DFT results

With r2SCAN+rVV10 shifted to the HSE06 gap, we obtain for Pr2GeBr2 in P-3m1 (remark: 4f levels left out) a calculated optical absorption onset relative to Eg of 0.28 eV, a direct absorption edge (α = 10 μm⁻¹) of 0.79 eV, a direct absorption coefficient at 589 nm of 32 per μm and a η_max of an ideal 0.5 μm thick solar cell (direct transitions only) of 10.0 %.
Calculations on Sr2MgAsP in Cmc21 with r2SCAN+rVV10 shifted to the HSE06 gap yield a calculated optical absorption onset relative to Eg of 0.18 eV, a direct absorption edge (α = 10 μm⁻¹) of 2.76 eV, a direct absorption coefficient at 589 nm of 1.3 per μm and a η_max of an ideal 0.5 μm thick solar cell (direct transitions only) of 19.4 %.
Calculations on Ta2Ru3Si2 in R3m with r2SCAN shifted to the HSE06 gap yield a calculated optical absorption onset relative to Eg of 0.82 eV, a direct absorption edge (α = 10 μm⁻¹) of 2.15 eV, a direct absorption coefficient at 589 nm of 7.9 per μm and a η_max of an ideal 0.5 μm thick solar cell (direct transitions only) of 11.5 %.
With r2SCAN+rVV10 shifted to the HSE06 gap, we obtain for C10H10FeN4O10 in P-1 a calculated optical absorption onset relative to Eg of 0.05 eV, a direct absorption edge (α = 10 μm⁻¹) of 5.55 eV, a direct absorption coefficient at 589 nm of 0.00 per μm and a η_max of an ideal 0.5 μm thick solar cell (direct transitions only) of 3.1 %.
Calculations on Y3In3PaSe8 in R-3m with r2SCAN+rVV10 shifted to the HSE06 gap yield a calculated optical absorption onset relative to Eg of 0.42 eV, a direct absorption edge (α = 10 μm⁻¹) of 3.22 eV, a direct absorption coefficient at 589 nm of 0.86 per μm and a η_max of an ideal 0.5 μm thick solar cell (direct transitions only) of 16.5 %.
With r2SCAN+rVV10 shifted to the HSE06 gap, we obtain for Li2TlReBr8 in P-1 a calculated optical absorption onset relative to Eg of 0.09 eV, a direct absorption edge (α = 10 μm⁻¹) of 1.25 eV and a η_max of an ideal 0.5 μm thick solar cell (direct transitions only) of 16.0 %.
Calculations on SeF in P1 with r2SCAN+rVV10 shifted to the HSE06 gap yield a calculated optical absorption onset relative to Eg of 0.32 eV, a direct absorption edge (α = 10 μm⁻¹) of 2.52 eV, a direct absorption coefficient at 589 nm of 0.00 per μm and a η_max of an ideal 0.5 μm thick solar cell (direct transitions only) of 14.3 %.
With r2SCAN shifted to the HSE06 gap + SOC, we obtain for Bi2AlS4Cl in C2/m a calculated optical absorption onset relative to Eg of 0.18 eV, a direct absorption edge (α = 10 μm⁻¹) of 2.63 eV, a direct absorption coefficient at 589 nm of 0.00 per μm and a η_max of an ideal 0.5 μm thick solar cell (direct transitions only) of 15.1 %.
Calculations on ordered KTe0.5Se1.5 in P21/c with r2SCAN+rVV10 shifted to the HSE06 gap yield a calculated optical absorption onset relative to Eg of 0.14 eV, a direct absorption edge (α = 10 μm⁻¹) of 2.98 eV, a direct absorption coefficient at 589 nm of 0.00 per μm and a η_max of an ideal 0.5 μm thick solar cell (direct transitions only) of 8.6 %.
Calculations on Ca2SnS3 in Immm with r2SCAN shifted to the HSE06 gap yield a calculated optical absorption onset relative to Eg of 0.03 eV, a direct absorption edge (α = 10 μm⁻¹) of 2.14 eV and a η_max of an ideal 0.5 μm thick solar cell (direct transitions only) of 22.7 %.
Calculations on ordered CdSiAs0.5P1.5 in C2 with r2SCAN shifted to the HSE06 gap yield a calculated optical absorption onset relative to Eg of 0.65 eV, a direct absorption edge (α = 10 μm⁻¹) of 2.96 eV, a direct absorption coefficient at 589 nm of 0.012 per μm and a η_max of an ideal 0.5 μm thick solar cell (direct transitions only) of 8.4 %.
Calculations on K2SeBr6 in P4/mnc with r2SCAN+rVV10 shifted to the HSE06 gap yield a calculated optical absorption onset relative to Eg of 0.36 eV, a direct absorption edge (α = 10 μm⁻¹) of 2.97 eV, a direct absorption coefficient at 589 nm of 0.00 per μm and a η_max of an ideal 0.5 μm thick solar cell (direct transitions only) of 5.6 %.
Calculations on LiAg2Cl4 in Imma with r2SCAN shifted to the HSE06 gap yield a calculated optical absorption onset relative to Eg of 0.14 eV, a direct absorption edge (α = 10 μm⁻¹) of 1.04 eV, a direct absorption coefficient at 589 nm of 21 per μm and a η_max of an ideal 0.5 μm thick solar cell (direct transitions only) of 25.2 %.
Calculations on AgCrO2F2 in P21/m with r2SCAN+U shifted to the HSE06 gap yield a calculated optical absorption onset relative to Eg of 0.12 eV, a direct absorption edge (α = 10 μm⁻¹) of 1.95 eV and a η_max of an ideal 0.5 μm thick solar cell (direct transitions only) of 23.1 %.
Calculations on LiAcMgSe3 in P21/m with r2SCAN shifted to the HSE06 gap yield a calculated optical absorption onset relative to Eg of 0.62 eV, a direct absorption edge (α = 10 μm⁻¹) of 3.70 eV, a direct absorption coefficient at 589 nm of 0.00 per μm and a η_max of an ideal 0.5 μm thick solar cell (direct transitions only) of 4.4 %.
Calculations on LuBi2O4Br in P4/mmm with r2SCAN shifted to the HSE06 gap yield a calculated optical absorption onset relative to Eg of 0.69 eV, a direct absorption edge (α = 10 μm⁻¹) of 4.38 eV, a direct absorption coefficient at 589 nm of 0.00 per μm and a η_max of an ideal 0.5 μm thick solar cell (direct transitions only) of 3.4 %.
Calculations on KBiSn2Br8 in P2/m with r2SCAN+rVV10 shifted to the HSE06 gap yield a calculated optical absorption onset relative to Eg of 0.32 eV, a direct absorption edge (α = 10 μm⁻¹) of 2.92 eV, a direct absorption coefficient at 589 nm of 0.00 per μm and a η_max of an ideal 0.5 μm thick solar cell (direct transitions only) of 9.4 %.
Calculations on K2Mo(BO3)2 in P-1 with r2SCAN+U shifted to the HSE06 gap yield a calculated optical absorption onset relative to Eg of 0.19 eV, a direct absorption edge (α = 10 μm⁻¹) of 3.60 eV, a direct absorption coefficient at 589 nm of 3.2 per μm and a η_max of an ideal 0.5 μm thick solar cell (direct transitions only) of 13.2 %.
Calculations on Na2BiInSe4 in P2/m with r2SCAN+rVV10 shifted to the HSE06 gap yield a calculated optical absorption onset relative to Eg of 0.96 eV, a direct absorption edge (α = 10 μm⁻¹) of 2.66 eV, a direct absorption coefficient at 589 nm of 0.14 per μm and a η_max of an ideal 0.5 μm thick solar cell (direct transitions only) of 9.2 %.
With r2SCAN shifted to the HSE06 gap + SOC, we obtain for Rb3Bi2Br3Cl6 in P321 a calculated optical absorption onset relative to Eg of 0.17 eV, a direct absorption edge (α = 10 μm⁻¹) of 2.93 eV, a direct absorption coefficient at 589 nm of 0.00 per μm and a η_max of an ideal 0.5 μm thick solar cell (direct transitions only) of 7.7 %.
Calculations on Tl2WCl2F4 in C2/m with r2SCAN+U shifted to the HSE06 gap yield a calculated optical absorption onset relative to Eg of 1.03 eV, a direct absorption edge (α = 10 μm⁻¹) of 4.92 eV, a direct absorption coefficient at 589 nm of 0.00 per μm and a η_max of an ideal 0.5 μm thick solar cell (direct transitions only) of 2.0 %.
Calculations on Rb2PdIBr3 in Amm2 with r2SCAN+rVV10 shifted to the HSE06 gap yield a calculated optical absorption onset relative to Eg of 0.80 eV, a direct absorption edge (α = 10 μm⁻¹) of 3.27 eV, a direct absorption coefficient at 589 nm of 0.00 per μm and a η_max of an ideal 0.5 μm thick solar cell (direct transitions only) of 4.5 %.
Calculations on Ba3Zr2S7 in I4/mmm with r2SCAN+rVV10 shifted to the HSE06 gap yield a calculated optical absorption onset relative to Eg of 0.40 eV, a direct absorption edge (α = 10 μm⁻¹) of 2.49 eV, a direct absorption coefficient at 589 nm of 0.82 per μm and a η_max of an ideal 0.5 μm thick solar cell (direct transitions only) of 17.4 %.
Calculations on UI2Br4 in P-1 with r2SCAN shifted to the HSE06 gap + SOC yield a calculated optical absorption onset relative to Eg of 0.08 eV, a direct absorption edge (α = 10 μm⁻¹) of 2.15 eV, a direct absorption coefficient at 589 nm of 8.3 per μm and a η_max of an ideal 0.5 μm thick solar cell (direct transitions only) of 29.0 %.
With r2SCAN+rVV10 shifted to the HSE06 gap, we obtain for CsHgBr in Fmmm a calculated optical absorption onset relative to Eg of 1.24 eV, a direct absorption edge (α = 10 μm⁻¹) of 3.00 eV, a direct absorption coefficient at 589 nm of 0.00 per μm and a η_max of an ideal 0.5 μm thick solar cell (direct transitions only) of 5.7 %.
With r2SCAN shifted to the HSE06 gap, we obtain for KTl(SH)2 in I4/m a calculated optical absorption onset relative to Eg of 0.23 eV, a direct absorption edge (α = 10 μm⁻¹) of 3.72 eV, a direct absorption coefficient at 589 nm of 0.00 per μm and a η_max of an ideal 0.5 μm thick solar cell (direct transitions only) of 4.9 %.
With r2SCAN shifted to the HSE06 gap, we obtain for Fr4NpF10 in I4/m a calculated optical absorption onset relative to Eg of 0.00 eV, a direct absorption edge (α = 10 μm⁻¹) of 1.77 eV, a direct absorption coefficient at 589 nm of 0.039 per μm and a η_max of an ideal 0.5 μm thick solar cell (direct transitions only) of 13.7 %.
Calculations on Cs2IrTe3O12 in C2/m with r2SCAN shifted to the HSE06 gap yield a calculated optical absorption onset relative to Eg of 0.26 eV, a direct absorption edge (α = 10 μm⁻¹) of 1.75 eV, a direct absorption coefficient at 589 nm of 3.0 per μm and a η_max of an ideal 0.5 μm thick solar cell (direct transitions only) of 23.3 %.
With r2SCAN+U shifted to the HSE06 gap, we obtain for Ca2BiCrO6 in P21/m a calculated optical absorption onset relative to Eg of 0.27 eV, a direct absorption edge (α = 10 μm⁻¹) of 3.01 eV, a direct absorption coefficient at 589 nm of 0.65 per μm and a η_max of an ideal 0.5 μm thick solar cell (direct transitions only) of 17.9 %.
With r2SCAN shifted to the HSE06 gap, we obtain for Li6BiSb in R-3m a calculated optical absorption onset relative to Eg of 1.26 eV, a direct absorption edge (α = 10 μm⁻¹) of 2.78 eV, a direct absorption coefficient at 589 nm of 0.40 per μm and a η_max of an ideal 0.5 μm thick solar cell (direct transitions only) of 7.5 %.
Calculations on Cu2SnTe2 in C2/c with r2SCAN shifted to the HSE06 gap + SOC yield a calculated optical absorption onset relative to Eg of 0.16 eV, a direct absorption edge (α = 10 μm⁻¹) of 0.96 eV, a direct absorption coefficient at 589 nm of 44 per μm and a η_max of an ideal 0.5 μm thick solar cell (direct transitions only) of 8.1 %.
With r2SCAN+rVV10 shifted to the HSE06 gap, we obtain for C12H9F3N2Si in P-1 a calculated optical absorption onset relative to Eg of 0.12 eV, a direct absorption edge (α = 10 μm⁻¹) of 2.54 eV, a direct absorption coefficient at 589 nm of 0.00 per μm and a η_max of an ideal 0.5 μm thick solar cell (direct transitions only) of 11.5 %.